First-principles data

## Ca$_4$Fe$_9$O$_{17}$ [No. 5]
r2SCAN results
volume of the conventional unit cell (Z = 2): 697.2 Å³

## zirconium diiodide [No. 148]
r²SCAN+D3 results
cell volume (hexagonal axes, Z = 18): 1850 Å³

## A15 V$_3$Sn
LDA results
cell volume (Z = 2): 115.1 Å³

## ScAu$_4$Zn [No. 2]
HSE06 results
unit-cell volume: 105.4 Å³
number of formula units Z: 1